| Crystal | Symmetry | Case | Theory | Result |
|---|---|---|---|---|
| tetragonal Au3Ni (110) surface | P4/mmm | 10.2 Å film | DFT (PBEsol) | near-Fermi-level density of states (DOS, window half-width ≈ 0.2 eV) 0.880 states/eV per atom |
| hexagonal AlTiGe | P-62m | - | rSCAN | near-Fermi-level density of states (DOS, window half-width ≈ 0.2 eV) 0.455 states/eV per atom; spin polarization P close to the Fermi level 9.68 %; max. atomic spin moment ms 0.459 μ_B |
| monoclinic AlMo4Ti | C2/m | -1.5% uniaxial strain along [001] | DFT (PBEsol) | near-Fermi-level density of states (DOS, window half-width ≈ 0.2 eV) 0.814 states/eV per atom; total energy per atom referenced to zero strain 2.911 meV/atom; uniaxial stress (tension positive) -3.975 GPa |
| RhPt5 | Cmmm | - | DFT (r2SCAN) | near-Fermi-level density of states (DOS, window half-width ≈ 0.2 eV) 1.779 states/eV per atom; Hill shear modulus 71.21 GPa; Young's modulus (Voigt–Reuss–Hill average) 196.5 GPa; Poisson's ratio νH in the Hill approximation 0.380; longitudinal sound velocity vl (polycrystalline) 4.305 km/s; vt (polycrystal) 1.894 km/s |
| tetragonal AgTi2 | I4/mmm | - | DFT (PBEsol) | near-Fermi-level density of states (DOS, window half-width ≈ 0.2 eV) 0.720 states/eV per atom; mean Fermi velocity ⟨vF⟩ 3.319 10⁵ m/s; ħω_p (directional average) 4.010 eV; in-plane Drude plasma frequency 3.703 eV; Drude plasma frequency for light polarized along c 4.561 eV; product of resistivity and electron mean free path, averaged over directions 13.22 10⁻¹⁶ Ω m² |
| monoclinic SnNbZrS6 | Cm | - | optB88-vdW | near-Fermi-level density of states (DOS, window half-width ≈ 0.2 eV) 0.323 states/eV per atom |
| trigonal Al2FeSn4O | P-3m1 | - | DFT (r2SCAN) | near-Fermi-level density of states (DOS, window half-width ≈ 0.2 eV) 0.446 states/eV per atom; spin polarization P close to the Fermi level -9.25 %; max. atomic spin moment ms 2.499 μ_B |
| monoclinic AlZn3Sc2 | Cm | - | DFT (LDA) | near-Fermi-level density of states (DOS, window half-width ≈ 0.2 eV) 0.734 states/eV per atom |